Computed values

| Crystal | Space group | Method | Result |
|---|---|---|---|
| As₂O₃ | No. 14 | r²SCAN+rVV10 | exfoliation energy 17.4 meV/Å²; exfoliation energy 64 meV/atom; layer ionisation energy 6.31 eV; layer electron affinity 1.93 eV |
| Cr₂Ru₂O₁₁ | No. 155 | r²SCAN+U+rVV10 | exfoliation energy 18.8 meV/Å² |
| BiInS | No. 12 | r²SCAN+rVV10 | exfoliation energy 20.7 meV/Å²; exfoliation energy 110 meV/atom; layer ionisation energy 4.92 eV |
| Mg2SeBr2 | R-3m | r²SCAN+rVV10 | exfoliation energy 12.8 meV/Å²; exfoliation energy 33 meV/atom; layer ionisation energy 6.58 eV; layer electron affinity 2.78 eV |
| MnPt₃Se₈ | No. 166 | r²SCAN+rVV10 | exfoliation energy 19.7 meV/Å²; exfoliation energy 76 meV/atom; exfoliation energy from a better stacking 21.0 meV/Å² |
| PtSeS | No. 166 | r²SCAN+rVV10 | exfoliation energy 22.1 meV/Å²; exfoliation energy 84 meV/atom; exfoliation energy from a better stacking 22.2 meV/Å²; layer step in vacuum level 0.74 eV |
| GeIrTe₄ | No. 12 | r²SCAN+rVV10 | exfoliation energy 30.3 meV/Å²; exfoliation energy 141 meV/atom; exfoliation energy without relaxing the layer 40.6 meV/Å²; exfoliation energy from a better stacking 31.1 meV/Å²; layer states at Fermi level 0.33 per eV per atom |
| Pt₂PTe₂ | No. 194 | r²SCAN+rVV10 | exfoliation energy 26.8 meV/Å²; exfoliation energy 70 meV/atom; layer states at Fermi level 0.49 per eV per atom; layer work function 4.44 eV; layer thickness between outermost nuclei 5.68 Å |